Calculated properties

KAgF2 (P63/mmc) ((11-20) biaxial strain, ε∥ = +3%, ε⊥ = 0) was studied in DD-PBE0, where its calculated energy gap equals 6.01 eV.
Ca2PtAu3Ge4 (P-4m2) was studied in DFT-r2SCAN, where its Re εr at 633 nm wavelength equals -7.6 and its imaginary part of the relative permittivity at 633 nm equals 10.
Within DFT-r2SCAN, the (112) surface of Ag6GeO4(SO4) (I41/amd) (ending in Ag over O) is found to have a surface energy γ of 0.54 J/m².
TaCo3B2 (P6/mmm) was studied in PBEsol+DMFT, where its maximum PM-phase persistent d-shell moment equals 0.091 μ_B, its largest equal-time local magnetic moment of any d shell equals 1.408 μ_B and its ratio of the quasiparticle effective mass to the band mass equals 1.202.